{"compound": "Ta5Au4C3 (0001) surface", "space_group": "No. 164", "method": "r2SCAN meta-GGA", "remark": "on the second side of (0001), next to Au", "dissociative adsorption barrier of gas-phase H2O (r2SCAN) [eV]": 1.27, "r2SCAN H2O* dissociation barrier [eV]": 1.57, "r2SCAN TS energy for H2O dissociation relative to the gas-phase molecule and clean surface [eV]": 1.27, "r2SCAN dissociative adsorption energy of H2O (adjacent fragments) [eV]": 0.75}